{"compound": "TiRhAg2", "space_group": "I4/mmm, tetragonal", "method": "GGA-PBEsol", "volume of the conventional unit cell [Å³]": 122.2, "number of formula units Z": 2, "volume per atom [Å³]": 15.28}
{"compound": "Ni2Pt", "space_group": "P-3m1, trigonal", "method": "HSE06", "remark": "doubtful", "cell volume V (3 atoms) [Å³]": 39.72}
{"compound": "Sr16Zr7SbO32", "space_group": "P-1, triclinic", "method": "r²SCAN0", "unit cell volume [Å³]": 854.0, "number of formula units Z": 1}
{"compound": "InB3Al2N6", "space_group": "Cm, monoclinic", "method": "PET-MAD-S 1.6 (machine-learned potential)", "cell volume V (24 atoms) [Å³]": 217.0}
{"compound": "delta-WN", "method": "rSCAN", "unit cell volume (2 atoms) [Å³]": 20.44, "volume per atom [Å³]": 10.22}
{"compound": "SrMoO4", "space_group": "R-3m", "method": "MACE-MPA-0 (machine-learned potential)", "volume of the conventional unit cell (hexagonal axes, 18 atoms) [Å³]": 224.6}
{"compound": "HfZrMoRh", "space_group": "P4mm", "method": "mBEEF", "volume of the conventional unit cell [Å³]": 69.80, "number of atoms in the cell": 4, "volume per atom [Å³]": 17.45}
{"compound": "4Hb-TaS2", "method": "vdW-DF3-opt1", "conventional cell volume (Z = 4) [Å³]": 224.4}
{"compound": "TaPt", "space_group": "Pmma, orthorhombic", "method": "r²SCAN+D3(BJ)", "volume of the conventional unit cell (4 atoms) [Å³]": 63.90}
{"compound": "LaRuSi3", "space_group": "I4mm, tetragonal", "method": "r²SCAN", "unit cell volume [Å³]": 181.0, "number of atoms in the cell": 10, "volume per atom [Å³]": 18.10}
{"compound": "LiPrPtSn", "space_group": "Pnnm, orthorhombic", "method": "r²SCAN", "unit cell volume (16 atoms) [Å³]": 358.7}
{"compound": "AgSbS2", "space_group": "Pnma, orthorhombic", "method": "GGA-PBEsol", "unit cell volume (Z = 4) [Å³]": 362.6}
{"compound": "MgPt2Sn", "space_group": "I4/mmm", "method": "vdW-DF3-opt1", "volume of the conventional unit cell [Å³]": 134.2, "number of formula units Z": 2}
{"compound": "scheelite-type CaMoO4", "method": "PET-OMat-S (machine-learned potential)", "volume of the conventional unit cell [Å³]": 322.6, "number of formula units Z": 4, "volume per atom [Å³]": 13.44}
{"compound": "Ag2Te3", "space_group": "Fdd2", "method": "PET-OMAD-S (machine-learned potential)", "unit cell volume [Å³]": 1154, "number of formula units Z": 8, "volume per atom [Å³]": 28.84}
{"compound": "CuBe2BS4", "space_group": "I-4, tetragonal", "method": "r²SCAN+rVV10", "volume of the unit cell (Z = 2) [Å³]": 227.4, "volume per atom [Å³]": 14.21}